DFT results

| Crystal | Space group | Functional | Remark | Result |
|---|---|---|---|---|
| TiNbMoZn | P4mm | DFT (PBEsol) | - | cell volume 62.39 Å³; number of atoms in the cell 4 |
| Sr2CoIrIn4 | #38 | vdW-DF2 | doubtful: it relaxed to a cell whose proportions differ from the given one's by over 8% | conventional cell volume 422.2 Å³; number of atoms in the cell 16 |
| spinel Ge3N4 | - | WC | - | unit cell volume 572.3 Å³; number of atoms in the cell 56 |
| K2Sn2S5 | #15 | PBE+D3 | - | volume of the unit cell 939.6 Å³; number of atoms in the cell 36 |
| Yb2Ni4AsP3 | #38 | r2SCAN meta-GGA | - | unit cell volume 285.2 Å³; number of formula units Z 2 |
| KNbN2 | #61 | r2SCAN meta-GGA | - | cell volume V (64 atoms) 1154 Å³; volume per atom 18.03 Å³ |
| Be2Si2N3Sb | C2 | optPBE-vdW | - | conventional cell volume (Z = 2) 225.7 Å³ |
| CeOS | #216 | DFT (PBE) | - | conventional cell volume (Z = 4) 228.1 Å³; volume per atom 19.01 Å³ |
| Sr2Ag6AlGa3 | P-6m2 | PET-OMat-S (machine-learned potential) | - | unit cell volume 256.1 Å³; number of atoms in the cell 12 |
| K7TaAs4 | Pmn21 | r2SCAN+rVV10 | - | volume of the unit cell (24 atoms) 757.9 Å³; volume per atom 31.58 Å³ |
| cubic Zr2C | - | r2SCAN+SOC | - | unit-cell volume 837.9 Å³; number of atoms in the cell 48; volume per atom 17.46 Å³ |
| ZnAsP | #24 | r2SCAN+SOC | - | unit-cell volume 239.5 Å³; number of atoms in the cell 12; volume per atom 19.96 Å³ |
| CaMnAl2O6 | #14 | r2SCAN+U | - | conventional cell volume (Z = 8) 780.8 Å³ |
| Li8Ag4BiSb3 | #215 | r2SCAN meta-GGA | - | cell volume (Z = 1) 295.2 Å³; volume per atom 18.45 Å³ |
| Ge2Bi2Te5 | #160 | rev-vdW-DF2 | - | cell volume (hexagonal axes) 859.6 Å³; number of formula units Z 3 |
| Nb6NiPt | #200 | r2SCAN+rVV10 | - | cell volume V (8 atoms) 133.5 Å³; volume per atom 16.69 Å³ |
| ScTaO4 | I-4m2 | MACE-MPA-0 (machine-learned potential) | - | volume of the conventional unit cell 162.2 Å³; number of atoms in the cell 12; volume per atom 13.51 Å³ |
| CaBeC2 | #38 | r2SCAN meta-GGA | - | cell volume 93.92 Å³; number of atoms in the cell 8 |
| B1-MoN | - | DFT (PBE) | - | volume of the unit cell (Z = 4) 81.64 Å³; volume per atom 10.20 Å³ |
| Y4Ge2SeS | #10 | r2SCAN meta-GGA | - | volume of the unit cell 195.1 Å³; number of formula units Z 1 |
| In4Sb2Te9 | #12 | r2SCAN+D3(BJ) | - | volume of the conventional unit cell 959.6 Å³; number of atoms in the cell 30 |
| LaI2 | #139 | r2SCAN+rVV10 | - | unit cell volume (Z = 2) 216.9 Å³ |
| NaTa2N3 | P-3m1 | r2SCAN meta-GGA | - | cell volume V (6 atoms) 68.88 Å³; volume per atom 11.48 Å³ |
| VAg3 | Pm-3m | TM | - | cell volume (4 atoms) 67.07 Å³ |